Simulation summary

Crystal; Space group; Method; Conventional cell volume (9 atoms) [Å³]; Volume per atom [Å³]
La2RhZn6; P-3m1; r2SCAN meta-GGA; 172.4; 19.16